MgGa2V3O8 in C2/m | r²SCAN+U | states at the Fermi level per eV per atom of its element (Ga 4s) 0.001 | states at the Fermi level per eV per atom of its element (Ga 4p) 0.002 | states at the Fermi level per eV per atom of its element (V 3d) 0.11 | states at the Fermi level per eV per atom of its element (O 2p) 0.006
CdGe$_2$MgP$_4$ in I$\bar{4}$ | r2SCAN | thermal pressure at 300 K (a) 1.2 MPa/K | thermal pressure at 300 K (b) 1.2 MPa/K | thermal pressure at 300 K (c) 0.96 MPa/K